melt-quenched amorphous Co₇₅Zr₂₀P₅ | r2SCAN (remark: a learned potential made the glass; some cells are partly ordered; this method failed its lab check) | vibrational thermal conductivity κ_vib (300 K): 0.78 W m-1 K-1
melt-quenched amorphous Co₈₆Hf₁₄ | r2SCAN (remark: a learned potential made the glass; this method failed its lab check) | vibrational thermal conductivity κ_vib (300 K): 0.68 W m-1 K-1